Calculated properties

[SevenNet-0 (machine-learned potential)] PbBiAsO5 in P-1: cell volume (16 atoms) = 276.7 Å³
[r²SCAN+rVV10] MgCd4S5 in I-4: cell volume = 488.8 Å³, number of atoms in the cell = 20